Computed values

With DFT-HSE06, we obtain for an interstitial Cu atom (Cu_{i}) in non-crystalline Si0.4N0.4O0.2 (mean across sites) (remark: this method failed its lab check in oxides; a learned potential made the glass) a (1+/1-) thermodynamic transition level above the valence band edge of 2.97 eV and a (1+/1-) thermodynamic transition level below the conduction band edge of 1.71 eV.
With r2SCAN+rVV10 with HSE06 band edges, we obtain for interstitial Bi in CaMg2Bi2 (space group P-3m1) (remark: further charges may be stable) a (3+/2+) thermodynamic transition level above the valence band edge of 0.08 eV, a (3+/2+) thermodynamic transition level below the conduction band edge of 1.04 eV, a (2+/1+) thermodynamic transition level above the valence band edge of 0.23 eV, a (2+/1+) thermodynamic transition level below the conduction band edge of 0.89 eV, a (1+/1-) thermodynamic transition level above the valence band edge of 0.50 eV and a (1+/1-) thermodynamic transition level below the conduction band edge of 0.61 eV.